r2SCAN predicts that Cu<sub>2</sub>AgSn (space group Fm-3m, #225) has an elastic constant (C11) of 118 GPa, an elastic constant (C12) of 107 GPa and an elastic constant (C44) of 59.3 GPa.
HISS predicts that Be<sub>5</sub>Zr (space group P6/mmm, #191) has a density of states within about 0.2 eV of the Fermi level of 0.195 states/eV per atom.
HSE06 gives Ba<sub>3</sub>FeSbO<sub>7</sub> (space group I4mm, #107) a calculated band gap of 2.47 eV.
DD-r2SCANH with spin-orbit coupling predicts that RbPb2Cl5 (space group P21/c) (on the r2SCAN+rVV10 structure) has a calculated band gap of 4.99 eV. Experiment gives it a band gap of 4.83 eV (monoclinic).
r2SCAN predicts that ordered Hf<sub>0.5</sub>Zr<sub>0.5</sub>Ga (space group Amm2, #38) has a calculated band gap with spin-orbit coupling of 0.00 eV.
r2SCAN shifted to the HSE06 gap + spin-orbit coupling predicts that K<sub>6</sub>Po<sub>2</sub>Se (space group Immm, #71) has a calculated onset above band gap of 0.15 eV, an onset of direct absorption at 10 per μm of 3.06 eV, a direct absorption at 589 nm of 2.0 per μm and an efficiency of an ideal solar cell 0.5 μm thick by direct absorption of 20.7 %.
r2SCAN predicts that Sr<sub>4</sub>InSn<sub>3</sub> (space group Pmm2, #25) has an energy of formation of -0.76 eV per atom.
r2SCAN+rVV10 predicts that ThNI (space group P4/nmm, #129) (at 600 K) has a median speed (heat carriers along the worst direction) of 0.80 km/s and a median lifetime (heat carriers along the worst direction) of 8.5 ps.
r2SCAN gives La2Zn4InGa3 (space group P-4m2) a plasma frequency of 4.75 eV, a rms Fermi velocity of 7.89 ×10⁵ m/s, a resistivity times mean free path of 18.4 ×10⁻¹⁶ Ω m², a lowest plasma frequency of 3.45 eV, a highest plasma frequency of 5.28 eV and a resistivity times mean free path along best axis of 15.6 ×10⁻¹⁶ Ω m².
PET-MAD-S 1.6 (machine-learned potential) predicts that Rh2AgSn (space group Fm-3m) (remark: without LO-TO splitting) has a top optical phonon of 185 cm⁻¹.
r2SCAN+U gives K3Ra2UO6 (space group C2/m) an energy above hull of 0.0 meV/atom and a density of 6.18 g/cm³.
r2SCAN predicts that LaPd<sub>6</sub>As<sub>4</sub> (space group P-6m2, #187) has an electrons per atom (filled shells, As 4s) of 1.6, a band centre from the Fermi level (filled shells, As 4s) of -11.71 eV, an electrons per atom (filled shells, As 4p) of 3.5 and a band centre from the Fermi level (filled shells, As 4p) of -4.29 eV.
r2SCAN predicts that ordered Mg<sub>0.5</sub>Zn<sub>0.5</sub>S (space group Pmc2<sub>1</sub>, #26) (at 300 K) has a cubic forces at classical thermal displacements percent of harmonic of 21, a four phonon percent of heat carrying phonons scattering of 9 and a tunnelling percent of conductivity of 1.
r2SCAN gives a dilute solid solution of cobalt in Zr<sub>2</sub>TaRu<sub>5</sub>Si<sub>2</sub> (space group P4/mbm, #127) (remark: it replaces Ru; with a chemical potential of -0.37 eV for the replaced atom) a heat of solution from its element of -0.07 eV.
r2SCAN with HSE06 band edges gives the interface between ZrNi and GaAs (110) (remark: this method failed its lab check) an electron barrier of 0.62 eV and a hole barrier of 0.61 eV.
r2SCAN+rVV10 gives a self-trapped hole in HfS2 (space group P63/mmc) (remark: no self-trapped carrier was found) a trapping energy of 0.00 eV.
r2SCAN+rVV10 with HSE06 band edges predicts that KCl (110)/Ga<sub>2</sub>AsP (112) [zincblende (110)] has a valence offset (film less substrate) of -2.97 eV and a conduction offset (film less substrate) of 1.87 eV.
SCAN predicts that ScAlO<sub>3</sub> (space group R-3, #148) has a mean electron mass of 2.60 electron masses.
r2SCAN gives CuGaCl<sub>4</sub> (space group P-42c, #112) a strongest Raman line of 332 cm-1, a strongest Raman line percent of area of 36, a strongest Raman line efficiency of 560 ×10⁻⁹ per cm per sr, a total Raman efficiency of 1600 ×10⁻⁹ per cm per sr and a mean electronic permittivity of 3.17.
r2SCAN+rVV10 shifted to the HSE06 gap predicts that K<sub>4</sub>Y<sub>3</sub>InS<sub>8</sub> (space group R-3m, #166) has a refractive index at 589 nm (across c) of 2.38 and a refractive index at 589 nm (along c) of 2.21.
r2SCAN+rVV10 predicts that NaLiNpSe3 (space group P21/m) has an electron density of states mass of 19 m_e, an effective density of conduction states at 300 K of 2e+21 per cm³, a distance to the next conduction band of its spin of 0.00 eV, a hole mass of 4.9 m_e, a hole density of states mass of 6.8 m_e and an effective density of valence states at 300 K of 4.4e+20 per cm³.
r2SCAN with HSE06 band edges predicts that the In<sub>i</sub> defect in Ca<sub>3</sub>InP<sub>3</sub> (space group Pnma, #62) (in the growth that favours it most) has a formation energy with Fermi level at valence band top (charge +3) of -0.32 eV, a formation energy with Fermi level at valence band top (charge +1) of 1.71 eV, a formation energy with Fermi level at valence band top (charge 0) of 3.14 eV, a formation energy with Fermi level at valence band top (charge -2) of 6.15 eV and a formation energy with Fermi level at valence band top (charge -3) of 7.67 eV.
r2SCAN+rVV10 predicts that Ta<sub>3</sub>AlC<sub>2</sub> (0001) deposited on InGaP<sub>2</sub> (112) [zincblende (110)] has a shortest distance across of 2.46 Å and an interface dipole of 0.68 eV.
PBEsol+DMFT at 600 K with J = 0.35 eV and a fixed double counting gives Ti3Co8ZnSi4 (space group Pm-3m) (j: 0.35, double counting: fixed, bands: pbesol, kelvin: 600) a magnetic ions' share of the states at the poorer edge of the gap by DMFT, taken as 0 if there is no gap or a wide band sets it of 0.00 %.